According to SG4, TiSn (space group I4/mmm, No. 139) has a unit-cell volume of 168.1 Å³ and a number of atoms in the cell of 8.
At the rVV10 level, C18H10Cl2As2O4 (space group P21/c) shows a volume of the conventional unit cell (Z = 2) of 817.1 Å³.
At the LDA level, ordered MoOI₀.₅Br₁.₅ (space group P1, No. 1) (remark: doubtful) shows a unit cell volume (8 atoms) of 165.4 Å³ and a volume per atom of 20.68 Å³.
According to r²SCAN, Li4Cd (space group C2/m) has a cell volume V of 187.1 Å³ and a number of formula units Z of 2.